[r2SCAN+rVV10] TlAg3VSe4 in P-43m: Fermi-level DOS including spin-orbit effects = 0.22 per eV per atom
[DFT-r2SCAN] IrRh2Fe in Cm, no. 8: Fermi-level DOS including spin-orbit effects = 0.85 per eV per atom, E_coh with spin-orbit coupling = 5.48 eV atom⁻¹
[r2SCAN+rVV10] CeVSb3 in Pbcm: Fermi-level DOS including spin-orbit effects = 0.53 per eV per atom
[DFT-r2SCAN] Pt5MgSc6 in Immm, no. 71: Fermi-level DOS including spin-orbit effects = 0.58 per eV per atom, E_coh with spin-orbit coupling = 5.41 eV atom⁻¹
[DFT-r2SCAN] Sn3Tb5Li in P63/mcm, no. 193 (remark: 4f levels left out): Fermi-level DOS including spin-orbit effects = 0.59 per eV per atom
[DFT-r2SCAN] Ti3Hf2Sc in P-62m, no. 189: Fermi-level DOS including spin-orbit effects = 0.67 per eV per atom, E_coh with spin-orbit coupling = 4.93 eV atom⁻¹
[DFT-r2SCAN] IrAgAc2O8 in P-1, no. 2: Fermi-level DOS including spin-orbit effects = 0.10 per eV per atom
[DFT-r2SCAN] Fe2SbS3 in Pm, no. 6: Fermi-level DOS including spin-orbit effects = 0.22 per eV per atom
[DFT-r2SCAN] Sn4V6Y in R-3m, no. 166: Fermi-level DOS including spin-orbit effects = 0.41 per eV per atom
[r2SCAN+rVV10] Th4GeTe4 in C2/m: Fermi-level DOS including spin-orbit effects = 0.43 per eV per atom
[DFT-r2SCAN] Cs3Ag2HgF9 in P-3m1: Fermi-level DOS including spin-orbit effects = 0.09 per eV per atom
[DFT-r2SCAN] TaZr2Y3N6 in C2/m, no. 12: Fermi-level DOS including spin-orbit effects = 0.27 per eV per atom, E_coh with spin-orbit coupling = 6.80 eV atom⁻¹
[r2SCAN+rVV10] CuNa2Sb2 in C2/m, no. 12: Fermi-level DOS including spin-orbit effects = 0.29 per eV per atom
[DFT-r2SCAN] AuPd6Ta in P4/mmm, no. 123: Fermi-level DOS including spin-orbit effects = 0.47 per eV per atom
[r2SCAN+rVV10] SnLa3O in C2/m, no. 12: Fermi-level DOS including spin-orbit effects = 0.62 per eV per atom
[DFT-r2SCAN] AuTiHf in P4/nmm, no. 129: Fermi-level DOS including spin-orbit effects = 0.54 per eV per atom